Calculated properties

compound; space group; system; functional; polarization-dependent absorption edge shift [eV]; optical absorption coefficient α at 589 nm [per μm]; theoretical maximum solar cell efficiency for a film 500 nm thick [%]; high-frequency dielectric constant ε∞ in the independent-particle approximation
Ca2InO(OH)3; R3m; gap: HSE06, wavelength: 589, thickness: 500; r2SCAN with independent particles and HSE06's gap; 1.86; 17.82; 14.2; 4.70